Compound	Space group	Case	Theory	Remark	Result	experiment
Ti2FeGa2	I41/amd, no. 141	-	r²SCAN	-	ε′(633 nm) 2.5; optical dielectric constant (imaginary part, 633 nm) 30	-
PS	P-3m1, no. 164	-	evGW@r2SCAN	doubtful	theoretical VBM–CBM gap 0.69 eV	-
cubic gallium arsenide	-	S–vacancy complex (SAs–VAs)	HSE	the host may rearrange around S_As–v_As(0); S_As–v_As can rearrange into a lower defect	metastable E(+1/0) - E_VBM 0.35 eV; metastable E_CBM - E(+1/0) 1.00 eV	-
MgBe2N2	P-3m1	-	r²SCAN	-	average on-site harmonic force constant for magnesium 190 N/m; average on-site harmonic force constant for beryllium 240 N/m; average on-site harmonic force constant for nitrogen 301 N/m	-
I41/amd Sn(100) on Pnma GeS(100)	-	-	r2SCAN+rVV10	-	shortest interfacial contact distance 3.19 Å; interface dipole -0.11 eV	-
Ba6N3HCl2	P-3m1, no. 164	-	r2SCAN+rVV10	-	√⟨u²⟩ per Cartesian component for Ba at 298 K 0.109 Å; √⟨u²⟩ per Cartesian component for N at 298 K 0.140 Å; √⟨u²⟩ per Cartesian component for H at 298 K 0.192 Å; √⟨u²⟩ per Cartesian component for Cl at 298 K 0.128 Å	-
NbSBr	F-43m, no. 216	-	r²SCAN	-	theoretical VBM–CBM gap 0.49 eV	-
Sc5IrCu4	P4/mmm, no. 123	-	r²SCAN	-	shortest Sc–Cu bond length 2.78 Å; shortest Sc–Ir bond length 2.79 Å	-
orthorhombic Ba2ZnAs2(010) covered by tetragonal AlGaAs2(100) [zincblende (110)]	-	-	r2SCAN+rVV10 with HSE06 band edges	-	valence band step from Ba2ZnAs2 to AlGaAs2 -0.76 eV; conduction band step from Ba2ZnAs2 to AlGaAs2 -0.13 eV	-
NaAg3Cl4	I-42m	-	r2SCAN+rVV10 shifted to the HSE06 gap	-	RI at 589 nm (polarization ⊥ c) 2.01; refractive index n in the crystallographic c direction at λ = 589 nm 1.87	-
AuBO2	Fmmm, no. 69	-	r²SCAN	-	lowest zone-centre optic mode frequency (negative when imaginary) 82.28 cm⁻¹	-
kesterite-type CZTS	-	-	r²SCAN	-	lattice parameter a 5.416 Å; unit-cell parameter c 10.82 Å	a = 5.427, c = 10.848 Å (kesterite, X-ray diffraction)